Computed values

Task: estimate the r2SCAN result for Ta5V (Cmmm).
Answer: cell volume V (12 atoms) 207.9 Å³

Task: estimate the r2SCAN+rVV10 result for Tc (No. 164).
Answer: volume of the unit cell 70.75 Å³ and number of atoms in the cell 5

Task: estimate the r2SCAN result for Sr4Nb3O10 (No. 61).
Answer: conventional cell volume 933.6 Å³ and number of formula units Z 4

Task: estimate the r2SCAN result for Hf4NH5 (R3m).
Answer: unit cell volume (hexagonal axes, 30 atoms) 298.8 Å³

Task: estimate the r2SCAN result for Pt2Cu13 (No. 2).
Answer: conventional cell volume (Z = 1) 180.9 Å³

Task: estimate the r2SCAN result for TaGeSi (No. 107).
Answer: volume of the conventional unit cell 91.80 Å³ and number of formula units Z 2

Task: estimate the PBEsol result for Fe3Co4Pt (No. 65).
Answer: unit-cell volume 185.6 Å³, number of atoms in the cell 16 and volume per atom 11.60 Å³

Task: estimate the r2SCAN+rVV10 result for BaHf9N12 (No. 12).
Answer: unit cell volume 636.7 Å³ and number of formula units Z 2

Task: estimate the r2SCAN+rVV10 result for (C2H10N2)Br2 (No. 12).
Answer: cell volume (Z = 2) 335.0 Å³ and volume per atom 10.47 Å³

Q: What does PBEsol give for CuAgBi2O4 (No. 12)?
A: The cell volume is 274.7 Å³ and the number of formula units Z is 2.

Q: What does PBE+D3 give for PbVO2(SeO3)F (No. 61)?
A: The unit cell volume (72 atoms) is 1054 Å³ and the volume per atom is 14.64 Å³.

Q: What does r2SCAN give for SnWO4 (Pnna)?
A: The conventional cell volume (24 atoms) is 330.7 Å³.